Simulation summary

barium copper scandium oxide Ba2Cu3ScO6 [P4/mmm, #123] by DFT-r2SCAN => magnetization M 0.00 μB per atom
anosovite-type Ta3N5, Ru on the Ta site (Ru_Ta), 8f position, fractional coordinates 0, 0.13, 0.56, with the compound's decomposition products as reservoirs by r²SCAN with HSE06 band edges => formation energy (charge +2, Fermi level at VBM) 2.94 eV, formation energy (charge +1, Fermi level at VBM) 3.52 eV, formation energy (charge 0, Fermi level at VBM) 4.33 eV, formation energy (charge -1, Fermi level at VBM) 5.74 eV, formation energy (charge -2, Fermi level at VBM) 7.32 eV
Pt-Cu-Al compound Pt2Cu3Al5 [P4/mmm, #123], +3.6% strain applied along the [110] axis by DFT-r2SCAN => average Poisson strain -1.051 %
ReSi2O6 [P-31m, #162] by DFT-r2SCAN => magnetization M 0.00 μB per atom
MoO2Br2 [Cc, #9] by DFT-r2SCAN => powder SHG coefficient 7.55 pm/V, maximum SHG coefficient d for parallel pump and harmonic polarizations 13.7 pm/V, Miller coefficient 0.093 pm/V
zinc tin oxide ZnSnO3 [Amm2, #38] by RPA@r²SCAN => formation energy -1.53 eV atom⁻¹
CuFe2(AsO4)2(OH)2 [P-1, #2] by r²SCAN+U => convex hull distance ΔE_hull 0.0 meV per atom, crystallographic density Dx 4.34 g/cc
strontium osmium oxide Sr11Os4O24 [I41/a, #88] by DFT-r2SCAN => magnetization M 0.00 μB per atom